crystal  space group  functional  remark  result
Nb2O3  R-3, rhombohedral  HSE06 with spin–orbit coupling  The electrons are so heavy that they may hop rather than move in bands, which the calculation assumes  intrinsic Seebeck coefficient at 300 K with DOS scattering 805 μV/K; intrinsic Seebeck coefficient at 600 K with DOS scattering 402 μV/K; intrinsic Seebeck coefficient at 900 K with DOS scattering 267 μV/K
NpScCl6  C2/m, monoclinic  r2SCAN+rVV10  -  in-plane effective mass of holes 4.9 m_e; valence-band density-of-states effective mass 4.5 m_e; effective density of states in the valence band at 300 K 2.4e+20 cm^-3; valence-band separation Ev1 − Ev2 within the VBM spin channel 0.05 eV; energy distance to the opposite-spin VBM 2.40 eV